U4CoGa12 (Im-3m); r2SCAN meta-GGA; E_f -0.4 eV/atom
Sn3TeSe2 (Immm); r2SCAN+rVV10; E_f -0.4 eV/atom
LiAg2PuO4 (P2/m); r2SCAN meta-GGA; E_f -1.8 eV/atom
Ca2MgAu7 (P-4m2); r2SCAN meta-GGA; E_f -0.6 eV/atom
Ca2Sn4Se3S3 (P2/m), SL with (m, n) = (1, 1); DFT-LDA; E_f -1.0 eV/atom
NiAl4Si (P4/mmm); DFT (PBEsol); E_f -0.2 eV/atom
HfTi2N (Cmmm); HSE06 hybrid DFT (remark: doubtful: it includes the strain energy of another functional's geometry); E_f -1.1 eV/atom
TiAs2O6Cl2 (P-3); DFT-LDA (remark: doubtful: it includes the strain energy of another functional's geometry); E_f -1.7 eV/atom
TlPd2TiO5 (P-3m1); r2SCAN meta-GGA; E_f -1.4 eV/atom
C11H8Cl2N2OS (P-1); r2SCAN+rVV10; E_f -0.1 eV/atom
Ca2FeIr4Ge3 (P-4m2); r2SCAN meta-GGA; E_f -0.6 eV/atom
CuCoMnTe3 (P21/m); r2SCAN+rVV10; E_f -0.2 eV/atom
ordered Hf0.5Ti0.5Pt3 (P4/mmm); r2SCAN meta-GGA; E_f -1.0 eV/atom
Ba2SeH2 (I4/mmm); DFT-LDA; E_f -1.3 eV/atom
Ca6FeN5 (R3c); r2SCAN meta-GGA; E_f -0.9 eV/atom
tolbachite (CuCl2); rev-vdW-DF2; E_f -0.6 eV/atom; vs experiment: formation enthalpy -220.1 kJ/mol (298 K)
NiCu4Al5 (C2/m); r2SCAN meta-GGA; E_f -0.3 eV/atom
CrB-type YGe; DFT-LDA (remark: doubtful: it includes the strain energy of another functional's geometry); E_f -1.0 eV/atom
AgNaSn2Br6 (R3); r2SCAN meta-GGA; E_f -1.0 eV/atom
Rb3PuO4(OH)2·3H2O (C2/c); r2SCAN+U; E_f -1.6 eV/atom
KLaSe2 (P63/mmc); r2SCAN+rVV10; E_f -2.1 eV/atom
Li2BaGeSe4 (I-42m); r2SCAN+rVV10; E_f -1.3 eV/atom
YAuCuSi2 (I-4m2); r2SCAN-L; E_f -0.5 eV/atom
TiTaRu2 (Cmcm); HSE06 hybrid DFT; E_f -0.7 eV/atom
Cs2CaMgAs2 (P-4m2); PET-OMat-S (machine-learned potential); E_f -0.8 eV/atom
Rb2NaTiCl6 (C2/m); r2SCAN+U+rVV10; E_f -2.1 eV/atom
chalcopyrite ZnSiAs2; RPBE; E_f -0.2 eV/atom; vs experiment: formation enthalpy -92.9 kJ/mol, or -0.241 eV/atom
Na4HgP2 (R-3m); r2SCAN+rVV10; E_f -0.5 eV/atom
IrHCl4 (C2/c); r2SCAN+rVV10; E_f -0.7 eV/atom
Fe7Ti3O15 (Cc); r2SCAN+U; E_f -2.2 eV/atom
YbTe (Fm-3m); MS2; E_f -1.6 eV/atom
Fr3AuSi4 (Pmmn); r2SCAN meta-GGA; E_f -0.2 eV/atom